Computed values

According to r²SCAN+rVV10, Dy2CdTe4 (Fd-3m) (at 300 K) has a frequency at 50% cumulative lattice thermal conductivity of 20 cm^-1 and a frequency at 90% cumulative lattice thermal conductivity of 53 cm^-1.

According to r²SCAN+U, LiCuMnCl6 (P42nm) has a distance to the convex hull of 32 meV atom⁻¹ and a mass density of 2.85 g/cc.

At the a learned potential level, amorphous 62.4Al2O3·13.8La2O3·16.5SiO2·7.3Y2O3 shows a ρ of 3.710 g/cc, a total atomic number density of 77.290 atoms/nm³ and a mean cation coordination number of 4.902.

According to r²SCAN+rVV10, hexagonal palladium silicide (10-10) deposited on cubic ScPt(110) has an interface separation energy of 2.79 J m⁻², a shortest film–substrate distance of 2.47 Å and a Φ(Pd2Si) − Φ(ScPt) of 1.03 eV.

According to r2SCAN, Nb3VMo (C2/m) has a Nb 4d orbital occupancy per atom of 4.3, a Nb 4d-band center vs. E_F (occupied states) of -1.92 eV, a V 3d orbital occupancy per atom of 3.8, a V 3d-band center vs. E_F (occupied states) of -1.36 eV, a Mo 4d orbital occupancy per atom of 5.3 and a Mo 4d-band center vs. E_F (occupied states) of -2.01 eV.

At the r2SCAN level, Co4Se5S3 (R3) (remark: doubtful: the cells may be in different spin or electronic states, so their differences needn't come from the stated change) shows an energy relative to the composition-weighted average of CoS2 and CoSe2 in their Pa-3 forms of 58.47 meV atom⁻¹.

According to r²SCAN+rVV10, C24H34O6 (C2, monoclinic) has an enthalpy of formation of -0.22 eV/atom.

At the r²SCAN with HSE06 band edges level, Zn vacancy in Mg3ZnO4 (Cm) shows a no. of unpaired electrons for defect charge -1 of 1 and a no. of unpaired electrons for defect charge -2 of 0.00.

According to r²SCAN+rVV10, La5AsP4 (Immm, orthorhombic) has a compression modulus of 77 GPa.

At the r2SCAN level, palladium(II) metaarsenate (P-31m, trigonal) shows a computed minimum direct band gap of 1.98 eV.

At the r²SCAN with HSE06's shift level, amorphous Ag10Se65S25 (remark: a learned potential made the glass) shows a RI at 1550 nm of 2.986.

According to r2SCAN, ScCd3 (P63/mmc) has a maximum phonon energy of 26 meV.

At the r2SCAN level, Na5TaO5 (C2/c) (at 300 K) shows a median mean free path of heat-carrying phonons of 21 nm, a thermal-conductivity-weighted median phonon group velocity of 2.7 km/s and a thermal-conductivity-weighted median phonon lifetime of 6.8 ps.

According to r2SCAN, Nb12Au3Al (Pmmm) has a plasma frequency ω_p of 2.41 eV, a √⟨v_F²⟩ of 1.69 ×10⁵ m/s, a ρ_0λ product of 16.2 ×10⁻¹⁶ Ω m², a plasma frequency along the direction where it is lowest of 1.99 eV, a largest principal value of ω_p of 2.74 eV and a resistivity × MFP along the best axis of 13.4 ×10⁻¹⁶ Ω m².

According to r2SCAN, Y8Ni2Pd (C2/m) has an enthalpy of formation of -0.26 eV/atom.

According to r2SCAN, La2PdPt3Ga4 (P-4m2, tetragonal) has a plasma frequency ω_p of 4.13 eV, a √⟨v_F²⟩ of 4.53 ×10⁵ m/s, a ρ_0λ product of 13.9 ×10⁻¹⁶ Ω m², a plasma frequency along the direction where it is lowest of 2.48 eV, a largest principal value of ω_p of 4.75 eV and a resistivity × MFP along the best axis of 10.6 ×10⁻¹⁶ Ω m².